First-principles data

According to r²SCAN, CoIrS4 (P21/c) has an E_hull of 20 meV/atom, a cohesive energy (E_coh) of 4.41 eV atom⁻¹, an electronic density of states at the Fermi level N(E_F) of 0.10 per eV per atom, a γ_band of 1.44 mJ/(mol K²), a density ρ of 7.02 g cm⁻³ and a formation energy with SOC of -0.466 eV atom⁻¹.

At the r²SCAN level, Ta3V3Sn2 (Pmm2) shows an E_hull of 84 meV/atom, a cohesive energy (E_coh) of 5.60 eV atom⁻¹, an electronic density of states at the Fermi level N(E_F) of 1.03 per eV per atom, a γ_band of 19.44 mJ/(mol K²), a density ρ of 11.34 g cm⁻³ and a formation energy with SOC of -0.052 eV atom⁻¹.

At the r2SCAN+rVV10 level, Zr4TiTe8 (C2/m) shows an E_hull of 0.0 meV/atom, a cohesive energy (E_coh) of 4.81 eV atom⁻¹, an electronic density of states at the Fermi level N(E_F) of 0.42 per eV per atom, a γ_band of 13.0 mJ/(mol K²), a density ρ of 6.48 g cm⁻³ and a formation energy with SOC of -1.045 eV atom⁻¹.

At the r²SCAN level, Cu4GaP10 (R3m) shows an E_hull of 64 meV/atom, a cohesive energy (E_coh) of 3.63 eV atom⁻¹, an electronic density of states at the Fermi level N(E_F) of 0.29 per eV per atom, a γ_band of 10.3 mJ/(mol K²) and a density ρ of 4.16 g cm⁻³.

At the r²SCAN level, Y2NiPd3Ga4 (P-4m2) shows an E_hull of 39 meV/atom, a cohesive energy (E_coh) of 4.41 eV atom⁻¹, an electronic density of states at the Fermi level N(E_F) of 0.61 per eV per atom, a γ_band of 14.4 mJ/(mol K²) and a density ρ of 7.78 g cm⁻³.

According to r²SCAN, La2Pd6B (R-3m) has an E_hull of 10 meV/atom, a cohesive energy (E_coh) of 5.06 eV atom⁻¹, an electronic density of states at the Fermi level N(E_F) of 0.26 per eV per atom, a γ_band of 5.40 mJ/(mol K²) and a density ρ of 9.79 g cm⁻³.

According to r²SCAN, La2MnRh4Ge3 (P-4m2) has an E_hull of 0.0 meV/atom, a cohesive energy (E_coh) of 5.34 eV atom⁻¹, an electronic density of states at the Fermi level N(E_F) of 0.57 per eV per atom, a γ_band of 13.4 mJ/(mol K²) and a density ρ of 8.60 g cm⁻³.

According to r²SCAN, YRh2PdGa4 (R-3m) has an E_hull of 98 meV/atom, a cohesive energy (E_coh) of 4.51 eV atom⁻¹, an electronic density of states at the Fermi level N(E_F) of 0.43 per eV per atom, a γ_band of 8.00 mJ/(mol K²) and a density ρ of 8.53 g cm⁻³.

According to r²SCAN, LaYAl6 (R3m) has an E_hull of 45 meV/atom, a cohesive energy (E_coh) of 4.13 eV atom⁻¹, an electronic density of states at the Fermi level N(E_F) of 0.33 per eV per atom, a γ_band of 6.16 mJ/(mol K²) and a density ρ of 3.89 g cm⁻³.

At the r²SCAN level, ScHf4Ti (C2) shows an E_hull of 33 meV/atom, a cohesive energy (E_coh) of 5.67 eV atom⁻¹, an electronic density of states at the Fermi level N(E_F) of 0.64 per eV per atom, a γ_band of 9.12 mJ/(mol K²), a density ρ of 10.28 g cm⁻³ and a formation energy with SOC of 0.022 eV atom⁻¹.

According to r²SCAN, HfPdCuAl (P-6m2) has an E_hull of 22 meV/atom, a cohesive energy (E_coh) of 5.08 eV atom⁻¹, an electronic density of states at the Fermi level N(E_F) of 0.53 per eV per atom, a γ_band of 5.00 mJ/(mol K²), a density ρ of 9.76 g cm⁻³ and a formation energy with SOC of -0.594 eV atom⁻¹.

According to r²SCAN, PdRh5Se8 (F-43m) has an E_hull of 27 meV/atom, a cohesive energy (E_coh) of 4.14 eV atom⁻¹, an electronic density of states at the Fermi level N(E_F) of 0.63 per eV per atom, a γ_band of 20.7 mJ/(mol K²) and a density ρ of 7.49 g cm⁻³.